Calculated properties

tetragonal InNi<sub>7</sub>As<sub>2</sub> (I4/mmm)
functional: r2SCAN
As quadrupolar coupling constant C<sub>Q</sub> (absolute value): 9.08 MHz
frequency of the uppermost As NQR line: 4.54 MHz

Sc2HfRu3Si3 (Amm2)
functional: r2SCAN
Hf quadrupolar coupling constant C<sub>Q</sub> (absolute value): 364 MHz
frequency of the uppermost Hf NQR line: 73.5 MHz

CaYbInS4 (Pnma)
functional: r²SCAN+rVV10
In quadrupolar coupling constant C<sub>Q</sub> (absolute value): 112 MHz
frequency of the uppermost In NQR line: 17.6 MHz

tetragonal Rh<sub>5</sub>TiSc<sub>2</sub>Si<sub>2</sub> (P4/mbm)
functional: r2SCAN
Ti quadrupolar coupling constant C<sub>Q</sub> (absolute value): 11.5 MHz
frequency of the uppermost Ti NQR line: 2.47 MHz
electric field gradient V<sub>zz</sub> at Si: -1.55 ×10²¹ V/m²
quadrupole asymmetry parameter for silicon: 0.03

Hf3Mo3As2P (P-62m)
functional: r2SCAN
Mo quadrupolar coupling constant C<sub>Q</sub> (absolute value): 1.90 MHz
frequency of the uppermost Mo NQR line: 0.546 MHz
electric field gradient V<sub>zz</sub> at As: -4.58 ×10²¹ V/m²
quadrupole asymmetry parameter for arsenic: 0.00
As quadrupolar coupling constant C<sub>Q</sub> (absolute value): 34.5 MHz
frequency of the uppermost As NQR line: 17.2 MHz

tetragonal BiSn<sub>4</sub>Pd<sub>3</sub>Sr<sub>2</sub> (P-4m2)
functional: r2SCAN
Bi quadrupolar coupling constant C<sub>Q</sub> (absolute value): 338 MHz
frequency of the uppermost Bi NQR line: 56.3 MHz

orthorhombic Al<sub>5</sub>Co<sub>2</sub>Ba (Immm)
functional: r2SCAN
Co quadrupolar coupling constant C<sub>Q</sub> (absolute value): 19.5 MHz
frequency of the uppermost Co NQR line: 4.17 MHz

CaLaPd8B2 (P6/mmm)
functional: r2SCAN
La quadrupolar coupling constant C<sub>Q</sub> (absolute value): 58.2 MHz
frequency of the uppermost La NQR line: 12.5 MHz
electric field gradient V<sub>zz</sub> at B: -0.64 ×10²¹ V/m²
quadrupole asymmetry parameter for boron: 0.00
B quadrupolar coupling constant C<sub>Q</sub> (absolute value): 0.627 MHz
frequency of the uppermost B NQR line: 0.314 MHz

Sc2Zr2Rh3 (R-3m)
functional: r2SCAN
Zr quadrupolar coupling constant C<sub>Q</sub> (absolute value): 26.0 MHz
frequency of the uppermost Zr NQR line: 7.79 MHz

CaNiRhAs2 (P4/nmm)
functional: r2SCAN
Ni quadrupolar coupling constant C<sub>Q</sub> (absolute value): 2.52 MHz
frequency of the uppermost Ni NQR line: 1.26 MHz
electric field gradient V<sub>zz</sub> at Rh: -1.97 ×10²¹ V/m²
quadrupole asymmetry parameter for rhodium: 0.00

orthorhombic ZnAg<sub>2</sub>La (Cmcm)
functional: r2SCAN
Zn quadrupolar coupling constant C<sub>Q</sub> (absolute value): 6.48 MHz
frequency of the uppermost Zn NQR line: 1.92 MHz

trigonal VPbKBr<sub>6</sub> (P-31c)
functional: r²SCAN+U+rVV10
Br quadrupolar coupling constant C<sub>Q</sub> (absolute value): 128 MHz
frequency of the uppermost Br NQR line: 71.8 MHz

KCuThSe2S (Cmcm)
functional: r²SCAN+rVV10
Cu quadrupolar coupling constant C<sub>Q</sub> (absolute value): 2.85 MHz
frequency of the uppermost Cu NQR line: 1.59 MHz
electric field gradient V<sub>zz</sub> at Th: 9.36 ×10²¹ V/m²
quadrupole asymmetry parameter for thorium: 0.02
Th quadrupolar coupling constant C<sub>Q</sub> (absolute value): 704 MHz
frequency of the uppermost Th NQR line: 211 MHz

monoclinic MgCuF<sub>5</sub> (P2<sub>1</sub>/c)
functional: r2SCAN
Mg quadrupolar coupling constant C<sub>Q</sub> (absolute value): 9.89 MHz
frequency of the uppermost Mg NQR line: 2.78 MHz

Ti2InGa (P4/mmm)
functional: r2SCAN
In quadrupolar coupling constant C<sub>Q</sub> (absolute value): 272 MHz
frequency of the uppermost In NQR line: 45.3 MHz
electric field gradient V<sub>zz</sub> at Ga: -7.50 ×10²¹ V/m²
quadrupole asymmetry parameter for gallium: 0.00
Ga quadrupolar coupling constant C<sub>Q</sub> (absolute value): 31.0 MHz
frequency of the uppermost Ga NQR line: 15.5 MHz

trigonal Al<sub>2</sub>Ag<sub>2</sub>MgSr (P-3m1)
functional: r2SCAN
Mg quadrupolar coupling constant C<sub>Q</sub> (absolute value): 3.10 MHz
frequency of the uppermost Mg NQR line: 0.930 MHz
electric field gradient V<sub>zz</sub> at Ag: 3.34 ×10²¹ V/m²
quadrupole asymmetry parameter for silver: 0.00
electric field gradient V<sub>zz</sub> at Al: 1.66 ×10²¹ V/m²
quadrupole asymmetry parameter for aluminum: 0.00

Cs3LaNb2O8 (P-3m1)
functional: r2SCAN
Nb quadrupolar coupling constant C<sub>Q</sub> (absolute value): 8.15 MHz
frequency of the uppermost Nb NQR line: 1.36 MHz

tetragonal GaLaCa<sub>2</sub>O (P4/mmm)
functional: r2SCAN
La quadrupolar coupling constant C<sub>Q</sub> (absolute value): 19.5 MHz
frequency of the uppermost La NQR line: 4.17 MHz
electric field gradient V<sub>zz</sub> at Ga: 2.15 ×10²¹ V/m²
quadrupole asymmetry parameter for gallium: 0.00
Ga quadrupolar coupling constant C<sub>Q</sub> (absolute value): 8.91 MHz
frequency of the uppermost Ga NQR line: 4.45 MHz

triclinic C<sub>10</sub>H<sub>6</sub>CoN<sub>6</sub>NaO<sub>8</sub> (P-1)
functional: r²SCAN+rVV10
Co quadrupolar coupling constant C<sub>Q</sub> (absolute value): 19.5 MHz
frequency of the uppermost Co NQR line: 3.89 MHz

orthorhombic ZrGe (Pnma)
functional: r2SCAN
Ge quadrupolar coupling constant C<sub>Q</sub> (absolute value): 32.5 MHz
frequency of the uppermost Ge NQR line: 5.26 MHz

Na2Bi(AsO4)(CO3) (P21/m)
functional: r2SCAN
Bi quadrupolar coupling constant C<sub>Q</sub> (absolute value): 223 MHz
frequency of the uppermost Bi NQR line: 37.1 MHz
electric field gradient V<sub>zz</sub> at C: 4.01 ×10²¹ V/m²
quadrupole asymmetry parameter for carbon: 0.47
electric field gradient V<sub>zz</sub> at As: -5.35 ×10²¹ V/m²
quadrupole asymmetry parameter for arsenic: 0.68

hexagonal BiNaKRb (P6<sub>3</sub>mc)
functional: r²SCAN+rVV10
K quadrupolar coupling constant C<sub>Q</sub> (absolute value): 0.611 MHz
frequency of the uppermost K NQR line: 0.306 MHz
electric field gradient V<sub>zz</sub> at Na: 1.66 ×10²¹ V/m²
quadrupole asymmetry parameter for sodium: 0.00
Na quadrupolar coupling constant C<sub>Q</sub> (absolute value): 4.17 MHz
frequency of the uppermost Na NQR line: 2.08 MHz

monoclinic NbTiTe<sub>4</sub> (P2/m)
functional: r²SCAN+rVV10
Nb quadrupolar coupling constant C<sub>Q</sub> (absolute value): 56.3 MHz
frequency of the uppermost Nb NQR line: 9.37 MHz

trigonal HgLaRbCl<sub>6</sub> (P-31c)
functional: r²SCAN+rVV10
La quadrupolar coupling constant C<sub>Q</sub> (absolute value): 5.83 MHz
frequency of the uppermost La NQR line: 1.25 MHz
electric field gradient V<sub>zz</sub> at Cl: 6.87 ×10²¹ V/m²
quadrupole asymmetry parameter for chlorine: 0.58
Cl quadrupolar coupling constant C<sub>Q</sub> (absolute value): 13.6 MHz
frequency of the uppermost Cl NQR line: 7.16 MHz

barylite-1O (Be<sub>2</sub>BaSi<sub>2</sub>O<sub>7</sub>)
functional: r2SCAN
Be quadrupolar coupling constant C<sub>Q</sub> (absolute value): 0.294 MHz
frequency of the uppermost Be NQR line: 0.152 MHz
electric field gradient V<sub>zz</sub> at Si: 2.40 ×10²¹ V/m²
quadrupole asymmetry parameter for silicon: 0.52

orthorhombic RhCaSr (Cmce)
functional: r2SCAN
Ca quadrupolar coupling constant C<sub>Q</sub> (absolute value): 4.47 MHz
frequency of the uppermost Ca NQR line: 0.946 MHz
electric field gradient V<sub>zz</sub> at Rh: 2.05 ×10²¹ V/m²
quadrupole asymmetry parameter for rhodium: 0.48

tetragonal AuNi<sub>2</sub>Mn (P4/mmm)
functional: r2SCAN
Ni quadrupolar coupling constant C<sub>Q</sub> (absolute value): 6.54 MHz
frequency of the uppermost Ni NQR line: 3.56 MHz

La2Ir4GaSb3 (P-4m2)
functional: r2SCAN
Ga quadrupolar coupling constant C<sub>Q</sub> (absolute value): 18.6 MHz
frequency of the uppermost Ga NQR line: 9.32 MHz

triclinic ordered Ti<sub>2</sub>Ta<sub>0.5</sub>Nb<sub>0.5</sub> (P-1)
functional: r2SCAN
Nb quadrupolar coupling constant C<sub>Q</sub> (absolute value): 52.3 MHz
frequency of the uppermost Nb NQR line: 8.51 MHz

hexagonal Pt<sub>3</sub>Zr<sub>2</sub>Hf<sub>3</sub> (P6<sub>3</sub>/mcm)
functional: r2SCAN
Hf quadrupolar coupling constant C<sub>Q</sub> (absolute value): 1240 MHz
electric field gradient V<sub>zz</sub> at Zr: 16.1 ×10²¹ V/m²
quadrupole asymmetry parameter for zirconium: 0.00

trigonal InFeKH<sub>6</sub> (P312)
functional: r2SCAN
H quadrupolar coupling constant C<sub>Q</sub> (absolute value): 0.073 MHz
frequency of the uppermost H NQR line: 0.062 MHz

trigonal Ce<sub>2</sub>N<sub>2</sub>H (P-3m1)
functional: r2SCAN
H quadrupolar coupling constant C<sub>Q</sub> (absolute value): 0.0032 MHz
frequency of the uppermost H NQR line: 0.0024 MHz